Formula	Symmetry	System	Theory	Result
PtCOI2	C2/c	-	r²SCAN+rVV10	volume 28 Å³ per atom
EuCoGe3	I4mm, no. 107	-	r²SCAN	mean Bader basin volume (Eu) 18.5 Å³; mean Bader basin volume (Co) 14.3 Å³; mean Bader basin volume (Ge) 19.2 Å³
Pd5CuGe	C2/c, no. 15	-	r²SCAN	permittivity at 633 nm (ε1) -8.4; permittivity at 633 nm (ε2) 21
Zr2TiNbO	P4/mmm, no. 123	-	r²SCAN	reflectance (450 nm) 52 %; reflectance (550 nm) 59 %; reflectance (633 nm) 59 %; reflectance (650 nm) 59 %
nickel aluminate (NiAl2O4)	Cm, no. 8	-	r²SCAN+U	electron mass (along b) 6.8 m_e
ScSnMoO6	P42nm	-	r²SCAN+U	electron density of states mass 8.1 m_e; effective density of conduction states at 300 K 5.8e+20 per cm³; distance to the next conduction band of its spin 0.09 eV; hole mass 8.4 m_e; hole density of states mass 11 m_e; effective density of valence states at 300 K 9.4e+20 per cm³
NiCoTe4	P2/m, no. 10	-	r²SCAN+rVV10	states at Fermi level with spin-orbit coupling 0.32 per eV per atom
AuInS	P21/c, no. 14	T = 600 K	r²SCAN	lattice thermal conductivity (a) 4.6 W/(m K); lattice thermal conductivity (b) 4.1 W/(m K); lattice thermal conductivity (c) 2.0 W/(m K)